DFT results

r²SCAN run on CoPdPt2 (R-3m) finished: resistivity × MFP, worst axis = 18.7 ×10⁻¹⁶ Ω m², spin polarization of the current = 5 %
r²SCAN run on Y2Pd3CuAl4 (P-4m2) finished: resistivity × MFP, worst axis = 16.2 ×10⁻¹⁶ Ω m²
r²SCAN run on CaPd6Au2 (P4_2/mnm) finished: resistivity × MFP, worst axis = 15.0 ×10⁻¹⁶ Ω m²
r²SCAN run on V4Ru5Ge (P4/mmm) finished: resistivity × MFP, worst axis = 29.0 ×10⁻¹⁶ Ω m², spin polarization of the current = 29 %